Calculated properties

Compound & Symmetry & Case & Functional & Remark & Mean electron effective mass [m_e] \\
\hline
C14H8O2 & P21/c & at 1.5 GPa & DFT (r2SCAN) & - & 2.48 \\
tetragonal ordered Cd0.8Zn0.2Se & I-4 & -1.2% equibiaxial strain in (001) & DFT (r2SCAN) & - & 0.10 \\
triclinic Na2Co(SeO4)2 & P-1 & - & r²SCAN+U & - & 0.65 \\
tetragonal SrCaMnO4 & I4mm & - & r²SCAN+U & - & 0.43 \\
rhombohedral Ca2BiSbO6 & R3 & - & DFT-PBEsol & - & 0.70 \\
NaLi2PbF8 & P2/m & - & DFT (r2SCAN) & - & 4.20 \\
orthorhombic CaZnOSe & Pca21 & - & DFT (r2SCAN) & - & 0.26 \\
triclinic InGa3Al2P2As4 & P1 & - & DFT-PBEsol & - & 0.08 \\
monoclinic SrCa4P8 & C2/m & - & DFT (r2SCAN) & - & 0.62 \\
monoclinic Sr2Pt3O8 & C2/m & - & DFT (r2SCAN) & - & 2.30 \\
orthorhombic YMoN3 & Ama2 & - & DFT (r2SCAN) & doubtful & 0.69 \\
rhombohedral Rh2PtTi2Al2 & R3m & (1+1) SL & DFT (r2SCAN) & - & 1.35 \\
rhombohedral B5PAs3Sb & R3m & +0.5% equibiaxial strain in (0001) & r²SCAN+D3(BJ) & - & 0.31 \\
triclinic TiGeSe4O12 & P-1 & - & DFT (r2SCAN) & doubtful & 3.30 \\
orthorhombic Ba4BiSbO & Cmcm & - & r²SCAN+rVV10 & - & 0.24 \\
tetragonal Cs2NaAsBr2Cl4 & I4/mmm & - & hybrid DFT (HSE06) & - & 0.50 \\